Simulation summary

Crystal; Space group; Functional; Result
SrIrCd2; Cm; r²SCAN+rVV10; "unit-cell volume 200.9 Å³; number of atoms in the cell 8"
AlPt2Sr2; Immm; rev-vdW-DF2; "unit-cell volume (Z = 2) 239.1 Å³; volume per atom 23.91 Å³"
Nb5TaN6; P-62m; DFT (PBE); "unit-cell volume 131.3 Å³; number of formula units Z 1; volume per atom 10.94 Å³"
SrKAs; P4/nmm; DFT (r2SCAN); unit-cell volume (6 atoms) 229.1 Å³
Fe2NiSn3; Cmmm; DFT (r2SCAN); unit-cell volume (12 atoms) 214.8 Å³
Be2CdZnTe4; P3m1; r²SCAN+D3(BJ); "unit-cell volume 211.7 Å³; number of atoms in the cell 8"
Ti3AlB4; Pmmm; PET-OMAD-S (machine-learned potential); unit-cell volume (Z = 1) 80.61 Å³
MnMo2W2; C2/m; DFT (r2SCAN); "unit-cell volume 154.0 Å³; number of atoms in the cell 10; volume per atom 15.40 Å³"
In4AlGa5As8Bi2; C2; DFT (PBEsol); "unit-cell volume 1064 Å³; number of formula units Z 2; volume per atom 26.60 Å³"
InZn2Os2; I4/mmm; DFT (r2SCAN); unit-cell volume (Z = 2) 148.7 Å³
V2HgZnO7; C2; DFT (PBEsol); unit-cell volume (Z = 2) 289.9 Å³
Zn2Ba2GeSi; P-6m2; DFT (PBEsol); unit-cell volume (6 atoms) 158.6 Å³
Ca3AsClBr2; P4/mmm; TM; "unit-cell volume 198.2 Å³; number of formula units Z 1"
Sc3YO6; P21/m; DFT (r2SCAN); "unit-cell volume 230.0 Å³; number of atoms in the cell 20"
Mo6MgCaSe8; P-1; DFT (r2SCAN); "unit-cell volume (Z = 1) 349.3 Å³; volume per atom 21.83 Å³"
ScZr3Sb2; P-4m2; PET-OMAD-S (machine-learned potential); "unit-cell volume 131.3 Å³; number of atoms in the cell 6"
Ga3B2NSb4; R3m; PET-MAD-S 1.6 (machine-learned potential); "unit-cell volume (hexagonal axes) 619.4 Å³; number of atoms in the cell 30"
SnAu2K2S4; C222; DFT (r2SCAN); unit-cell volume (Z = 2) 490.7 Å³
In3Zn4AgSr2; P-4m2; DFT (r2SCAN); "unit-cell volume 233.1 Å³; number of atoms in the cell 10"
Os2PuGe2; I4/mmm; hybrid DFT (HSE06); "unit-cell volume 180.9 Å³; number of formula units Z 2"
CdCuTi6; Pm-3; DFT (r2SCAN); unit-cell volume (8 atoms) 132.4 Å³
γ-Ni2SiO4; -; DFT (r2SCAN); "unit-cell volume (56 atoms) 519.7 Å³; volume per atom 9.280 Å³"
Ag2KSbSe4; I-42m; BEEF-vdW; "unit-cell volume (Z = 2) 492.5 Å³; volume per atom 30.78 Å³"
Al2MgSe4; R-3m; r²SCAN+rVV10; unit-cell volume (hexagonal axes, 21 atoms) 503.2 Å³
GaAl2Zn3Co6; Cmmm; hybrid DFT (HSE06); "unit-cell volume 272.5 Å³; number of formula units Z 2"
FeMnBi2O6; P1; r²SCAN+U; "unit-cell volume 125.9 Å³; number of formula units Z 1"
Al4Mo2Sc; I4/mmm; DFT (PBEsol); unit-cell volume (Z = 2) 228.1 Å³
AlNi6Mo; P4/mmm; hybrid DFT (HSE06); "unit-cell volume (8 atoms) 89.60 Å³; volume per atom 11.20 Å³"
WC-type MoP; -; DFT (PBEsol); "unit-cell volume 28.33 Å³; number of atoms in the cell 2"
Ni3Ti4; P6/mmm; DFT (r2SCAN); "unit-cell volume (Z = 1) 94.95 Å³; volume per atom 13.56 Å³"
C4H9N5; C2/c; HSE06+D3; "unit-cell volume 1229 Å³; number of atoms in the cell 144; volume per atom 8.534 Å³"
PuCa3Na2S6; C2/m; DFT (r2SCAN); unit-cell volume (24 atoms) 547.4 Å³